Calculated properties

orthorhombic Ce2NpN4 (cerium neptunium nitride) in Pbam; r²SCAN; computed band gap 0.00 eV
tetragonal Au2AgGa intermetallic in I-4; GGA-PBEsol; computed band gap 0.00 eV
BiO(IO3) in Pca21; HSE; computed band gap 3.54 eV; vs experimental value: optical gap 3.2 eV (powder, indirect, hydrothermal 24 h, 30 nm crystallites, diffuse reflectance Tauc plot)
tetragonal ordered Hf0.5Zr0.5Al3 in I4/mmm; r²SCAN; computed band gap 0.00 eV
monoclinic FePtCl6 (iron platinum chloride) in C2/c; HSE; computed band gap 2.14 eV
orthorhombic VPd2 intermetallic in Immm, +1% biaxial strain in the (010) plane; rev-vdW-DF2; computed band gap 0.00 eV
tetragonal Sr2Cu2BiSb (strontium copper bismuth antimonide) in P-4m2, on the lattice of Ca2Cu2BiSb; r²SCAN; computed band gap 0.00 eV
cubic Ti8Ir5Ag3Sn6As2 in I-43m; HSEsol; computed band gap 0.88 eV
tetragonal CS2 in P42/mnm, at 2 GPa; rSCAN; computed band gap 2.47 eV
orthorhombic MnFe3Co3 intermetallic in Fmm2, +2.4% uniaxial strain along [010]; HSE; computed band gap 0.00 eV
orthorhombic Sc2ZrMoO8 (scandium zirconium molybdenum oxide) in Cmmm; HSE; computed band gap 2.92 eV
monoclinic ScBr4 (scandium bromide) in C2/m; HSE; computed band gap 3.08 eV
La2Pd17 in R-3m; r²SCAN; computed band gap 0.00 eV
tetragonal Sc2VAuN (scandium vanadium gold nitride) in P4/mmm; r²SCAN; computed band gap 0.00 eV
PdCuGa in C2/m; r²SCAN; computed band gap 0.00 eV
FeCo2Pt in P4mm; HSEsol; computed band gap 0.00 eV